Simulation summary

We ran PBEsol on BaAlZn2Ga2 in P-3m1 and found that its cell volume V (Z = 1) is 125.4 Å³.
When Na2YInO4 in P2/m is calculated with optB86b-vdW, the cell volume V is 105.4 Å³ and the number of formula units Z is 1.
When BaCo2Pb2 in I4/mmm is calculated with PET-OMat-S (machine-learned potential), the cell volume V is 248.4 Å³ and the number of formula units Z is 2.
When MgCdS2 in Cm is calculated with PBEsol, the cell volume V is 189.1 Å³, the number of formula units Z is 2 and the volume per atom is 23.63 Å³.
When 3R-MoS2 in R3m is calculated with PBE+D3(BJ), the cell volume V (hexagonal axes, 9 atoms) is 154.5 Å³.
When Cr2C in Pnma is calculated with r2SCAN, the cell volume V is 111.2 Å³ and the number of formula units Z is 4.
When Fe4Co3Pt in P4/mmm is calculated with PET-OMat-S (machine-learned potential), the cell volume V (8 atoms) is 97.57 Å³.
We ran PBE+D3 on tetragonal BiOBr in P4/nmm and found that its cell volume V is 126.0 Å³ and its number of atoms in the cell is 6.